Computed values

r2SCAN+rVV10 predicts that a-Ta$_{0.85}$W$_{0.15}$O$_{2.58}$ (remark: a learned potential made the glass; this method failed its lab check; its conductivities tend to be low) has a Allen-Feldman thermal conductivity (100 K) of 0.333 W/(m K), a Allen-Feldman thermal conductivity (150 K) of 0.438 W/(m K), a Allen-Feldman thermal conductivity (200 K) of 0.512 W/(m K), a Allen-Feldman thermal conductivity (250 K) of 0.565 W/(m K), a Allen-Feldman thermal conductivity (400 K) of 0.658 W/(m K) and a Allen-Feldman thermal conductivity (500 K) of 0.690 W/(m K).

r2SCAN meta-GGA gives a Mo$_3$Y gate electrode on amorphous Al$_2$O$_3$ (remark: a learned potential made the glass; this method failed a lab check: effective work function on HfO₂) an effective work function of 3.55 eV.

r2SCAN+SOC gives Ba$_2$Sc$_2$Sb$_2$P (I4/mmm, #139) (remark: doubtful: it includes the strain energy of another functional's geometry) an energy of formation of -1.32 eV/atom.

r2SCAN meta-GGA predicts that La4Rh3 (R-3m) has a unscreened plasma energy of free electrons of 3.20 eV, a least unscreened plasma energy over polarisations of 2.75 eV, a lowest plasmon of 11.04 eV, a sunlight absorbed by an opaque piece of 45 %, a daylight through a 10 nm film of 26 % and a width of hyperbolic range of 0.00 eV.

r2SCAN + SOC predicts that conduction-band electrons in cubic perovskite cesium lead fluoride has a Seebeck coefficient at 900 K (doping 1e+18 per cm³) of -522 μV/K, a Seebeck coefficient at 900 K (doping 1e+19 per cm³) of -326 μV/K and a Seebeck coefficient at 900 K (doping 1e+20 per cm³) of -149 μV/K.

rVV10 gives C$_7$H$_6$FN$_3$O$_4$S$_2$ (P1, #1) (remark: doubtful: the cell isn't fully relaxed) a volume of 11.1 Å³/atom.

r2SCAN+rVV10 gives the (2$\bar{1}$1) Na$_3$MgTaO$_5$ surface (P$\bar{1}$, #2) a surface ionization energy of 4.73 eV.

r2SCAN meta-GGA gives the (10$\bar{2}$) ordered Hf$_{0.75}$Zr$_{0.25}$O$_2$ surface (P$\bar{1}$, #2) (top layer 4 O, then 2 O, from the bulk band edges) a surface electron affinity of 1.83 eV.

r2SCAN meta-GGA gives K$_3$B$_6$O$_{10}$Br (R3m, #160) (T = 600 K) a median free path (heat carriers) of 2.2 nm, a median speed (heat carriers) of 2.2 km/s and a median lifetime (heat carriers) of 1.4 ps.

r2SCAN meta-GGA predicts that MgAuAl (P$\bar{6}$2m, #189) has a states at Fermi level with spin-orbit coupling of 0.37 per eV per atom.

SevenNet-l3i5 (machine-learned potential) gives Li$_2$CaMgBr$_6$ (R3, #146) (cell parameters taken from Li$_2$CaMgCl$_6$) a shear modulus (Hill average) of 16.99 GPa, a Young's modulus (Hill average) of 46.25 GPa, an elastic constant C11 of 77.42 GPa, an elastic constant C12 of 44.22 GPa, an elastic constant C13 of 45.41 GPa and an elastic constant C33 of 73.73 GPa.

PET-OMat-S (machine-learned potential) predicts that In2Al3P2Sb3 (R3m) has a shear modulus (Hill average) of 26.01 GPa, a Young's modulus (Hill average) of 66.64 GPa, an elastic constant C11 of 86.61 GPa, an elastic constant C12 of 32.10 GPa, an elastic constant C13 of 29.42 GPa and an elastic constant C33 of 102.7 GPa.